{"compound": "CaPdPtIn", "space_group": "F-43m", "method": "DFT (r2SCAN)", "absorption cross section per particle volume (C_abs/V) for a small sphere immersed in water, 400 to 700 nm [μm²/μm³]": 33, "absorption cross section per particle volume (C_abs/V) for a small sphere immersed in water, 700 to 1350 nm [μm²/μm³]": 3.7}
{"compound": "BaTlLiBr4", "space_group": "P21/m", "method": "r2SCAN+rVV10", "Li–Br nearest-neighbor distance [Å]": 2.44, "Ba–Br nearest-neighbor distance [Å]": 3.20, "Tl–Br nearest-neighbor distance [Å]": 3.23}
{"compound": "RuO2(100) (P42/mnm)/HfC(100) (Fm-3m)", "method": "r2SCAN+rVV10", "ideal work of separation [J/m2]": 1.86, "shortest interatomic distance across the interface [Å]": 1.46, "contact potential difference Φ(RuO2) − Φ(HfC) [eV]": 1.53}
{"compound": "NbTi4N5", "space_group": "C2/m", "method": "DFT (r2SCAN)", "E_form [eV atom⁻¹]": -1.79}
{"compound": "Zn3Se2S", "space_group": "Cc", "system": "Li atom occupying a Zn lattice site, Wyck. 4a, frac. coords. 0 0.08 0, most defect-favoring growth limit", "method": "r2SCAN with HSE06 band edges", "midgap formation energy [eV]": -0.08}
{"compound": "Nb8Ba3HO13", "space_group": "Cmmm", "system": "compare: mixture", "method": "RPBE against the same mixture relaxed again", "energy above the competing-phase mixture (RPBE) [meV per atom]": 29}
{"compound": "TaTiGaO6", "space_group": "Pna21", "system": "(010) facet", "method": "DFT (r2SCAN)", "surface energy σ [J/m2]": 1.22}
{"compound": "ZnGeP2", "space_group": "Pmn21", "method": "sX-LDA", "calculated VBM–CBM gap [eV]": 0.30, "experiment": "ZnGeP2 (I-42d): band gap 2.2 eV"}
{"compound": "cubic Laves phase Ni2Gd", "method": "DFT (r2SCAN)", "E_form [eV atom⁻¹]": -0.33}
{"compound": "Sn3Pd2NiLa3", "space_group": "P-62m", "method": "DFT (r2SCAN)", "maximum phonon energy [meV]": 24}
{"compound": "Zn2SeS", "space_group": "P-4m2", "system": "free holes", "method": "HSE06+SOC", "Seebeck coefficient at 600 K and a carrier concentration of 1e+18 cm⁻³ [μV/K]": 615, "Seebeck coefficient at 600 K and a carrier concentration of 1e+19 cm⁻³ [μV/K]": 418, "Seebeck coefficient at 600 K and a carrier concentration of 1e+20 cm⁻³ [μV/K]": 236, "Seebeck coefficient at 600 K and a carrier concentration of 1e+21 cm⁻³ [μV/K]": 102}
{"compound": "FeNi7", "space_group": "Fm-3m", "method": "DFT (r2SCAN)", "largest site-resolved magnetic moment [Bohr magnetons]": 3.13, "μ_0M_s [T]": 1.09, "spin polarization ratio at the Fermi energy (absolute value) [%]": 67, "FM stabilisation energy against the most favourable competing order [meV per magnetic atom]": 61}
{"compound": "AlP(110) (F-43m)/SrZnO2(101) (Pnma)", "method": "r2SCAN+rVV10", "ideal work of separation [J/m2]": 0.96, "shortest interatomic distance across the interface [Å]": 1.80, "interface dipole potential [eV]": 1.82}
{"compound": "Ti3Sc", "space_group": "P63/mmc", "method": "DFT (r2SCAN)", "CIELAB lightness L*": 81, "CIELAB a*": 0.00, "CIELAB b*": 0.00, "chroma C*": 0.00}
{"compound": "Heusler SnTiCo2", "space_group": "Fm-3m", "system": "(111) facet", "method": "DFT (r2SCAN)", "E_vac − EF [eV]": 3.41}
{"compound": "GaIn4Te5", "space_group": "Immm", "system": "(100) facet, 8.6 Å thick film", "method": "MACE-MPA-0 (machine-learned potential)", "remark": "doubtful: this method may have relaxed the cell to another structure than the given one", "surface energy σ [J/m2]": 0.19}
{"compound": "InRbAs2O7", "space_group": "P-1", "method": "r2SCAN shifted to the HSE06 gap", "lowest photon energy with direct absorption coefficient α_dir ≥ 1 μm⁻¹ [eV]": 5.18, "calculated onset energy in excess of the band gap Eg [eV]": 0.37, "lowest photon energy with direct absorption coefficient α_dir ≥ 10 μm⁻¹ [eV]": 6.05, "optical absorption coefficient for vertical transitions at a wavelength of 589 nm [per μm]": 0.00, "theoretical maximum power conversion efficiency of a 0.5 μm thick solar cell from direct absorption [%]": 0.0}
{"compound": "BiTi4N2S", "space_group": "P-6m2", "method": "DFT (r2SCAN)", "ωp [eV]": 4.32, "r.m.s. Fermi speed [×10⁵ m/s]": 4.69, "λ × ρ0 [×10⁻¹⁶ Ω m²]": 12.8, "minimum unscreened plasma frequency [eV]": 3.51, "ωp,max [eV]": 4.68, "figure of merit ρλ along the optimal transport axis [×10⁻¹⁶ Ω m²]": 10.6}
{"compound": "Be3SrO4", "space_group": "P-62c", "system": "interstitial O", "method": "r2SCAN with HSE06 band edges", "charge-state transition level (+/0) referenced to the VBM [eV]": 0.34, "donor ionization energy (+/0) [eV]": 5.38, "acceptor ionization energy (0/-) [eV]": 1.94, "charge-state transition level (0/-) under the CBM [eV]": 3.79, "charge-state transition level (-/2-) referenced to the VBM [eV]": 2.21, "charge-state transition level (-/2-) under the CBM [eV]": 3.52}
{"compound": "NbS3 homobilayer", "method": "r2SCAN+rVV10", "remark": "this method failed a lab check: work of separation", "W_sep [J/m2]": 0.329}
{"compound": "BaNpO4(OH)·H2O", "space_group": "P-1", "method": "r2SCAN+SOC", "remark": "The undoped crystal's own electrons and holes change the coefficient by 10 μV/K or more up to 10¹⁸ per cm³ at 900 K, and the second set's often at heavier doping and lower temperature too. Those values hang on the gap, and on giving electrons and holes the same relaxation time. r2SCAN usually makes a gap too narrow. HSE06 gives these bands a gap of 3.18 eV; The holes are so heavy that they may hop rather than move in bands, which the calculation assumes", "undoped Seebeck coefficient α at 900 K (scattering rate ∝ DOS) [μV/K]": 777}
{"compound": "InAsTe3", "space_group": "P21/m", "method": "HSE06+SOC", "conductivity-to-relaxation-time ratio (undoped, most conductive direction, 300 K) [×10¹⁸ per Ω m s]": 0.59, "conductivity-to-relaxation-time ratio (undoped, most conductive direction, 600 K) [×10¹⁸ per Ω m s]": 3.9, "conductivity-to-relaxation-time ratio (undoped, most conductive direction, 900 K) [×10¹⁸ per Ω m s]": 9.8, "undoped σ/τ along the second-best conducting axis at 300 K [×10¹⁸ per Ω m s]": 0.45, "undoped σ/τ along the second-best conducting axis at 600 K [×10¹⁸ per Ω m s]": 2.6, "undoped σ/τ along the second-best conducting axis at 900 K [×10¹⁸ per Ω m s]": 6.3}
{"compound": "MgCuSi2P4", "space_group": "I-4", "method": "DFT (r2SCAN)", "average Bader volume per Mg atom [Å3]": 6.5, "average Bader volume per Cu atom [Å3]": 14.6, "average Bader volume per Si atom [Å3]": 9.1, "average Bader volume per P atom [Å3]": 28.8}
{"compound": "CeSO5H", "space_group": "P21/c", "method": "r2SCAN+U", "E_form [eV atom⁻¹]": -2.38}
{"compound": "Fr2AsOCl4F", "space_group": "I4mm", "system": "-2.4% [001] uniaxial strain", "method": "PET-MAD-S 1.6 (machine-learned potential)", "cell volume per atom [A^3/atom]": 27.4}
{"compound": "Al5NiY", "space_group": "P4/mmm", "method": "DFT (r2SCAN)", "Vzz(Y) [×10²¹ V/m²]": 0.66, "quadrupole asymmetry parameter for yttrium": 0.00, "Vzz(Ni) [×10²¹ V/m²]": -0.31, "quadrupole asymmetry parameter for nickel": 0.00, "unsigned quadrupole coupling constant (QCC) of Ni [MHz]": 1.21, "highest Ni NQR frequency [MHz]": 0.604}
{"compound": "La2CaF8", "space_group": "C2/m", "method": "DFT (r2SCAN)", "C11 [GPa]": 121, "C12 [GPa]": 67.9, "C13 [GPa]": 43.9, "C22 [GPa]": 200, "C23 [GPa]": 94.9, "C33 [GPa]": 126}
{"compound": "LiRu3O8", "space_group": "P21/c", "method": "DFT (r2SCAN)", "average Bader volume per Li atom [Å3]": 3.0, "average Bader volume per Ru atom [Å3]": 9.9, "average Bader volume per O atom [Å3]": 11.7}
{"compound": "SnAu2BaSe3S", "space_group": "P1", "method": "r2SCAN+rVV10", "constant-volume specific heat (Cv, 298 K) [J g⁻¹ K⁻¹]": 0.208}
{"compound": "Ta7In", "space_group": "Cmmm", "system": "at 6 GPa", "method": "LAK", "electronic density of states near the Fermi level (within about 0.2 eV) [states/eV per atom]": 0.726}
{"compound": "C16H10Cl2N2O4", "space_group": "P21/c", "method": "hybrid DFT (HSE06)", "calculated VBM–CBM gap [eV]": 1.81}
{"compound": "VRh5Zn4", "space_group": "P4/mmm", "method": "DFT (r2SCAN)", "remark": "metallic, and in good metals electrons carry most of the heat", "Pugh ratio (K/G)": 2.90, "longitudinal speed of sound [km s⁻¹]": 5.38, "transverse sound velocity [km s⁻¹]": 2.62, "mean sound speed [km s⁻¹]": 2.94, "Debye temperature [K]": 369, "κ_min [W/(m·K)]": 1.0}